Calculated properties

r2SCAN gives orthorhombic Sc2Mn3Fe (space group Cmcm) a V_zz(Sc) of -1.11 ×10²¹ V/m², an asymmetry parameter of the electric field gradient at Sc of 0.56, a magnitude of the Sc quadrupole coupling constant of 5.93 MHz, a position of the highest-frequency peak in the scandium NQR spectrum of 1.23 MHz, a V_zz(Fe) of 8.14 ×10²¹ V/m² and an asymmetry parameter of the electric field gradient at Fe of 0.75.
HSE06 predicts that S-site P (P_S) in monoclinic Sc2S3 (space group C2/m) (crystallographic position 8j, x/a = 0.25, y/b = 0.34, z/c = 0.76) has a (0/-1) CTL above the VBM of 0.81 eV and a (0/-1) CTL below the CBM of 1.11 eV.